Computed values

## intermetallic Mg₂Co₃In (space group #65)
PBEsol+DMFT results
electronic heat capacity coefficient: 23.802 mJ/(mol K²)